DFT results

GeSi7C8 (No. 216) | DFT-r2SCAN | min. optical phonon freq. at Γ (imag. as negative) 213.2 cm-1 | average lattice thermal conductivity at 300 K 204.7 W/(m K) | average lattice thermal conductivity of the isotopically pure crystal at 300 K 262.4 W/(m K)
V2W4Mo3 (P-3m1) | DFT-r2SCAN | volume-normalised absorption cross-section of a small spherical particle in water over 400–700 nm 10 μm²/μm³ | volume-normalised absorption cross-section of a small spherical particle in water over 700–1350 nm 3.8 μm²/μm³
amorphous 91.3SiO2–5.4Al2O3–3.3P2O5 (mol%) | r2SCAN+rVV10 (remark: a learned potential made the glass; the cells have voids) | density 2.26 g/cm³
HfPd2O6 (No. 162) | DFT-r2SCAN | min. optical phonon freq. at Γ (imag. as negative) 163.2 cm-1 | mean high-frequency relative permittivity 8.656 | static refractive index n(0) averaged over directions 2.942
BaInVF6 (No. 156), neutral Cu in an interstitial position, 27-atom simulation cell, with respect to the elemental phases | r2SCAN+D3(BJ)-ATM | formation energy E_f 2.24 eV
NbFe4Au (No. 216) | DFT-HSE06 | min. optical phonon freq. at Γ (imag. as negative) 112.1 cm-1
Pr2Cu2O5 (Pbam) | r2SCAN+U | 5d orbital population per Pr atom (occupied states) 1.2 | occupied Pr 5d band center relative to the valence band maximum -3.14 eV | 3d orbital population per Cu atom (occupied states) 9.2 | occupied Cu 3d band center relative to the valence band maximum -3.61 eV | 2p orbital population per O atom (occupied states) 5.0 | occupied O 2p band center relative to the valence band maximum -2.70 eV
BaSi7P10 (No. 1) | DFT-r2SCAN | formation energy per atom -0.37 eV atom⁻¹
Ba2Bi2S5 (No. 12) | r2SCAN+rVV10 shifted to the HSE06 gap | 589 nm refractive index along an indicatrix axis inclined at 49° to a 3.10 | refractive index at 589 nm at 14° to the c axis 3.85 | refractive index along the b axis at 589 nm 4.05
ScNiSi (Pnma) | DFT-r2SCAN | Δa/a (%) per 1% ΔV/V 0.41 | percentage b-axis strain at 1% volumetric strain 0.29 | linear strain along c (%) per 1% increase in volume 0.30
potassium ferrate(V) (No. 62), (001) surface, outermost layer K2O, subsurface O, from the bulk band edges | r2SCAN+U | conduction band minimum below the vacuum level 2.26 eV
Zr5Pd9P7 (No. 38) | DFT-r2SCAN | average Bader charge of Zr 1.74 e | average Bader charge of Pd -0.29 e | average Bader charge of P -0.87 e